[r2SCAN meta-GGA] GaIrO₆Y in P3̄1c: Ir–O nearest-neighbor distance = 1.93 angstrom, Ga–O nearest-neighbor distance = 1.97 angstrom, Y–O nearest-neighbor distance = 2.29 angstrom
[rVV10] delafossite silver aluminate in R3̄m, +1.6% biaxial strain in (0001), no Poisson relaxation: ΔE vs. the undeformed cell = 6.002 meV per atom, average in-plane normal stress (+ tensile, − compressive) = 5.411 GPa
[r2SCAN meta-GGA] B₂BaLaPt₈ in P6/mmm: ε″ (interband, 3 eV) = 16, ε″ (interband, 5 eV) = 7.0
[r2SCAN meta-GGA] In2AlP3 in Imm2: magnetization M = 0.00 μB per atom